Simulation summary

r2SCAN + SOC predicts that KBa2ReO6 in P21/c has a spin splitting of the valence band of 0.00 meV, a valence-band spin-splitting constant of 0.00 eV Å, a conduction-electron spin splitting of 0.00 meV and a coefficient α of the linear-in-k spin splitting in the conduction band of 0.00 eV Å. r2SCAN + SOC gives La2UN4 in Pbam, orthorhombic a spin splitting of the valence band of 0.00 meV, a valence-band spin-splitting constant of 0.00 eV Å, a conduction-electron spin splitting of 0.00 meV and a coefficient α of the linear-in-k spin splitting in the conduction band of 0.00 eV Å. r2SCAN + SOC predicts that Rb2SiTe3O12 in R-3m has a spin splitting of the valence band of 0.00 meV, a valence-band spin-splitting constant of 0.00 eV Å, a conduction-electron spin splitting of 0.00 meV and a coefficient α of the linear-in-k spin splitting in the conduction band of 0.00 eV Å. r2SCAN + SOC gives LiBaAcO3 in Cmcm a spin splitting of the valence band of 0.00 meV, a valence-band spin-splitting constant of 0.00 eV Å, a conduction-electron spin splitting of 0.00 meV and a coefficient α of the linear-in-k spin splitting in the conduction band of 0.00 eV Å. r2SCAN + SOC predicts that Fr3K2H5 in C2/m, monoclinic has a spin splitting of the valence band of 0.00 meV, a valence-band spin-splitting constant of 0.00 eV Å, a conduction-electron spin splitting of 0.00 meV and a coefficient α of the linear-in-k spin splitting in the conduction band of 0.00 eV Å. r2SCAN + SOC gives CaYAl3O7 in P21 a spin splitting of the valence band of 0.00 meV and a conduction-electron spin splitting of 0.00 meV. r2SCAN + SOC gives PbB12H12 in P31c a spin splitting of the valence band of 0.00 meV and a conduction-electron spin splitting of 37 meV. r2SCAN + SOC predicts that TaH6C2O2Br3 in P-1, triclinic has a spin splitting of the valence band of 0.00 meV, a valence-band spin-splitting constant of 0.00 eV Å, a conduction-electron spin splitting of 0.00 meV and a coefficient α of the linear-in-k spin splitting in the conduction band of 0.00 eV Å. r2SCAN + SOC gives Ca2PbAlF9 in P-1 a spin splitting of the valence band of 0.00 meV, a valence-band spin-splitting constant of 0.00 eV Å, a conduction-electron spin splitting of 0.00 meV and a coefficient α of the linear-in-k spin splitting in the conduction band of 0.00 eV Å. r2SCAN + SOC predicts that C26H26Cd2N4O10 in P-1, triclinic has a spin splitting of the valence band of 0.00 meV, a valence-band spin-splitting constant of 0.00 eV Å, a conduction-electron spin splitting of 0.00 meV and a coefficient α of the linear-in-k spin splitting in the conduction band of 0.00 eV Å. r2SCAN + SOC gives Ca3HgCl8 in R-3m a spin splitting of the valence band of 0.00 meV, a valence-band spin-splitting constant of 0.00 eV Å, a conduction-electron spin splitting of 0.00 meV and a coefficient α of the linear-in-k spin splitting in the conduction band of 0.00 eV Å. r2SCAN + SOC predicts that C3H4N2O2 in C2/c, monoclinic has a spin splitting of the valence band of 0.00 meV, a valence-band spin-splitting constant of 0.00 eV Å, a conduction-electron spin splitting of 0.00 meV and a coefficient α of the linear-in-k spin splitting in the conduction band of 0.00 eV Å. r2SCAN + SOC predicts that K3BiAs6Se12 in P-3, trigonal has a spin splitting of the valence band of 0.00 meV, a valence-band spin-splitting constant of 0.00 eV Å, a conduction-electron spin splitting of 0.00 meV and a coefficient α of the linear-in-k spin splitting in the conduction band of 0.00 eV Å. r2SCAN + SOC predicts that NaGaSn2Br6 in R3, rhombohedral has a spin splitting of the valence band of 23 meV, a valence-band spin-splitting constant of 0.34 eV Å, a conduction-electron spin splitting of 180 meV and a coefficient α of the linear-in-k spin splitting in the conduction band of 0.88 eV Å. r2SCAN + SOC predicts that Ca4CrN4 in Pnma has a spin splitting of the valence band of 0.00 meV, a valence-band spin-splitting constant of 0.00 eV Å, a conduction-electron spin splitting of 0.00 meV and a coefficient α of the linear-in-k spin splitting in the conduction band of 0.00 eV Å. r2SCAN + SOC gives calcite-type AlBO3 in R-3c, rhombohedral a spin splitting of the valence band of 0.00 meV, a valence-band spin-splitting constant of 0.00 eV Å, a conduction-electron spin splitting of 0.00 meV and a coefficient α of the linear-in-k spin splitting in the conduction band of 0.00 eV Å. r2SCAN + SOC gives Cu2MoSe4 in I-42m, tetragonal a spin splitting of the valence band of 0.00 meV, a valence-band spin-splitting constant of 0.13 eV Å, a conduction-electron spin splitting of 0.00 meV and a coefficient α of the linear-in-k spin splitting in the conduction band of 0.11 eV Å. r2SCAN + SOC gives CuMg2GaS4 in I-42m, tetragonal a spin splitting of the valence band of 0.00 meV and a conduction-electron spin splitting of 0.00 meV. r2SCAN + SOC gives AgHgSbSe2 in P21/m, monoclinic a spin splitting of the valence band of 0.00 meV, a valence-band spin-splitting constant of 0.00 eV Å, a conduction-electron spin splitting of 0.00 meV and a coefficient α of the linear-in-k spin splitting in the conduction band of 0.00 eV Å. r2SCAN + SOC predicts that carlfriesite (CaTe3O8) has a spin splitting of the valence band of 0.00 meV, a valence-band spin-splitting constant of 0.00 eV Å, a conduction-electron spin splitting of 0.00 meV and a coefficient α of the linear-in-k spin splitting in the conduction band of 0.00 eV Å. r2SCAN + SOC predicts that GaPaF6 in Fm-3m, cubic has a spin splitting of the valence band of 0.00 meV, a valence-band spin-splitting constant of 0.00 eV Å, a conduction-electron spin splitting of 0.00 meV and a coefficient α of the linear-in-k spin splitting in the conduction band of 0.00 eV Å. r2SCAN + SOC gives NaHgAs in Fddd a spin splitting of the valence band of 0.00 meV, a valence-band spin-splitting constant of 0.00 eV Å, a conduction-electron spin splitting of 0.00 meV and a coefficient α of the linear-in-k spin splitting in the conduction band of 0.00 eV Å. r2SCAN + SOC gives Sr2AuP in Fm-3m a spin splitting of the valence band of 0.00 meV, a valence-band spin-splitting constant of 0.00 eV Å, a conduction-electron spin splitting of 0.00 meV and a coefficient α of the linear-in-k spin splitting in the conduction band of 0.00 eV Å. r2SCAN + SOC gives CsNaSiH6 in P312, trigonal a spin splitting of the valence band of 1 meV and a conduction-electron spin splitting of 0.00 meV. r2SCAN + SOC gives Ba2ScAlS5 in Cmc21, orthorhombic a spin splitting of the valence band of 0.00 meV and a conduction-electron spin splitting of 0.00 meV. r2SCAN + SOC gives K2NaLiS2 in Ibam, orthorhombic a spin splitting of the valence band of 0.00 meV, a valence-band spin-splitting constant of 0.00 eV Å, a conduction-electron spin splitting of 0.00 meV and a coefficient α of the linear-in-k spin splitting in the conduction band of 0.00 eV Å. r2SCAN + SOC gives Pb2SiSe4 in P21/c, monoclinic a spin splitting of the valence band of 0.00 meV, a valence-band spin-splitting constant of 0.00 eV Å, a conduction-electron spin splitting of 0.00 meV and a coefficient α of the linear-in-k spin splitting in the conduction band of 0.00 eV Å. r2SCAN + SOC predicts that K2TeBr4 in I4/mmm, tetragonal has a spin splitting of the valence band of 0.00 meV, a valence-band spin-splitting constant of 0.00 eV Å, a conduction-electron spin splitting of 0.00 meV and a coefficient α of the linear-in-k spin splitting in the conduction band of 0.00 eV Å. r2SCAN + SOC predicts that C8H6N2 in P212121 has a spin splitting of the valence band of 0.00 meV and a conduction-electron spin splitting of 0.00 meV. r2SCAN + SOC predicts that K6GaAs3 in P21/m, monoclinic has a spin splitting of the valence band of 0.00 meV, a valence-band spin-splitting constant of 0.00 eV Å, a conduction-electron spin splitting of 0.00 meV and a coefficient α of the linear-in-k spin splitting in the conduction band of 0.00 eV Å. r2SCAN + SOC predicts that Sr3(Se2O5)(SeO3)Cl2 in Pnma, orthorhombic has a spin splitting of the valence band of 0.00 meV, a valence-band spin-splitting constant of 0.00 eV Å, a conduction-electron spin splitting of 0.00 meV and a coefficient α of the linear-in-k spin splitting in the conduction band of 0.00 eV Å. r2SCAN + SOC gives Mg2HfSnN4 in P2/m, monoclinic a spin splitting of the valence band of 0.00 meV, a valence-band spin-splitting constant of 0.00 eV Å, a conduction-electron spin splitting of 0.00 meV and a coefficient α of the linear-in-k spin splitting in the conduction band of 0.00 eV Å.